Calculated properties

* Rb3SbTe3 (R3m): DFT-PBEsol cell volume (hexagonal axes) 866.3 Å³, number of formula units Z 3
* MoSSe (P63mc): DFT (LDA) cell volume 109.3 Å³, number of atoms in the cell 6, volume per atom 18.21 Å³
* KMn(CO3)(PO4) (P21): r²SCAN+U cell volume 283.4 Å³, number of atoms in the cell 22, volume per atom 12.88 Å³
* Sr2Cu2O5 (Pbam): DFT-r2SCAN cell volume 220.7 Å³, number of formula units Z 2
* Zn3AlO4 (I-42m): DFT-PBEsol cell volume 187.8 Å³, number of formula units Z 2
* PtCu3 (R-3m): DFT-r2SCAN cell volume (hexagonal axes, Z = 3) 152.4 Å³, volume per atom 12.70 Å³
* Rb2ZnSeSO6 (R-3m): DFT-PBEsol cell volume (hexagonal axes) 1003 Å³, number of formula units Z 6
* Ti4FeNi (Cmmm): EAM (force field) cell volume (Z = 2) 182.9 Å³